We ran r2SCAN on InScSr (P4/nmm) and found that its volume is 32.4 Å³ per atom.